Formula; Space group; Functional; m*/m_band (DMFT); γ_DMFT per f.u. [mJ/(mol K²)]; Instantaneous on-site magnetic moment m_inst (DMFT) [μ_B]; Long-time local moment from DMFT [μ_B]; Calculated paramagnetic-phase band gap from dynamical mean-field theory [eV]
Rb2LaNb2O7; Cmcm, orthorhombic; PBEsol+DMFT at 600 K, paramagnetic; 1.28; 3.7; 1.426; 0.15; 0.0